First-principles data

AgBaS4Te2 (I-42m) by r2SCAN+rVV10 → DOS at the Fermi level 0.27 per eV per atom
A15 AuNb3 by DFT-r2SCAN → DOS at the Fermi level 1.39 per eV per atom
Fe3Ni4Al (I4/mmm) by DFT-r2SCAN → DOS at the Fermi level 0.47 per eV per atom
Ba-Pd-Ga compound Ba2PdGa2 (C2/m) by DFT-r2SCAN → DOS at the Fermi level 0.69 per eV per atom
Mg-Au-Al compound Mg2Au5Al (Pbam) by DFT-r2SCAN → DOS at the Fermi level 0.25 per eV per atom
Ti-Ag-In compound TiAgIn2 (P4/mmm) by DFT-r2SCAN → DOS at the Fermi level 0.33 per eV per atom
lutetium iridium germanide (Lu4Ir7Ge6) (Im-3m) by DFT-r2SCAN → DOS at the Fermi level 0.29 per eV per atom
strontium scandium zirconium arsenide (Sr3Sc2ZrAs6) (C2/m) by r2SCAN+rVV10 → DOS at the Fermi level 0.41 per eV per atom
Gd3Mg3CuGa2 (P-62m) by DFT-r2SCAN → DOS at the Fermi level 0.40 per eV per atom
Zr-Ni-Zn compound Zr2Ni3Zn9 (C2/c) by DFT-r2SCAN → DOS at the Fermi level 0.40 per eV per atom
La3Mg2Ga9 (Immm) by DFT-r2SCAN → DOS at the Fermi level 0.30 per eV per atom
Ir-In compound Ir2In3 (P-3m1) by DFT-r2SCAN → DOS at the Fermi level 0.61 per eV per atom
lithium ytterbium iron nitride (LiYb2Fe2N3) (C2/c) by DFT-r2SCAN → DOS at the Fermi level 0.20 per eV per atom
Ti-Mo-Ni compound Ti3MoNi (Cmcm) by DFT-r2SCAN → DOS at the Fermi level 0.82 per eV per atom
calcium titanium bismuth oxide (CaTi2Bi2O) (P4/mmm) by DFT-r2SCAN → DOS at the Fermi level 0.24 per eV per atom
lanthanum rhodium iridium silicide (La2Rh3IrSi4) (P-4m2) by DFT-r2SCAN → DOS at the Fermi level 0.47 per eV per atom